First-principles data

Calculations on hexagonal-diamond Ge with HSE yield a unit cell volume (4 atoms) of 91.60 Å³.
With GGA-PBE, we obtain for Mg2Cd6S3Se5 (Cm) a conventional cell volume of 884.4 Å³, a number of atoms in the cell of 32 and a volume per atom of 27.64 Å³.
Calculations on RbSr3Cu11CoO16 (Cm) with HSE yield a unit cell volume (64 atoms) of 910.1 Å³.
Calculations on Sc7AlN8 (R-3m) with r²SCAN yield a volume of the unit cell (hexagonal axes) of 527.0 Å³ and a number of formula units Z of 3.